Computed values

Within r²SCAN, monoclinic lead manganese oxide (PbMnO<sub>3</sub>) (C2/c) is found to have a unit cell volume (Z = 12) of 703.2 Å³ and a volume per atom of 11.72 Å³. Within r²SCAN, rhombohedral magnesium hafnium nitride (Mg<sub>6</sub>Hf<sub>13</sub>N<sub>19</sub>) (R-3) is found to have a unit cell volume (hexagonal axes, 114 atoms) of 1287 Å³. tetragonal BNPaTc (P4/nmm) was studied in r²SCAN, where its unit-cell volume equals 103.8 Å³ and its number of atoms in the cell equals 8. hexagonal thorium nickel phosphide (Th<sub>2</sub>NiP<sub>2</sub>) (P6<sub>3</sub>/mmc) was studied in r²SCAN, where its cell volume V (Z = 2) equals 208.8 Å³. Within rVV10, cubic K-Mg-Ga compound KMg<sub>2</sub>Ga (F-43m) is found to have a conventional cell volume of 425.9 Å³ and a number of atoms in the cell of 16. Within SCAN+rVV10, rhombohedral Sr-Pt-Cu compound Sr<sub>2</sub>PtCu (R3m) is found to have a conventional cell volume (hexagonal axes) of 373.1 Å³ and a number of atoms in the cell of 12. Within HSE, rhombohedral ordered Mg<sub>0.25</sub>Hg<sub>0.25</sub>Zn<sub>0.5</sub>S (R3m) is found to have a volume of the conventional unit cell (hexagonal axes) of 529.6 Å³ and a number of atoms in the cell of 24. monoclinic ordered Cs<sub>1.5</sub>K<sub>0.5</sub>CdSn (Pm) was studied in r²SCAN, where its unit-cell volume (8 atoms) equals 357.6 Å³. trigonal ordered Ga<sub>0.625</sub>Al<sub>0.375</sub>Se (P3m1) was studied in PBE+D3(BJ), where its unit cell volume equals 391.3 Å³ and its number of atoms in the cell equals 16. tetragonal GeHfTe (P4/nmm) was studied in r²SCAN, where its volume of the unit cell equals 142.5 Å³ and its number of atoms in the cell equals 6. trigonal Co-Be compound CoBe<sub>5</sub> (P-3m1) was studied in r²SCAN, where its cell volume V (Z = 2) equals 97.92 Å³ and its volume per atom equals 8.160 Å³. RhCo2Ni (P3m1) was studied in SevenNet-0 (machine-learned potential), where its volume of the unit cell (4 atoms) equals 47.70 Å³.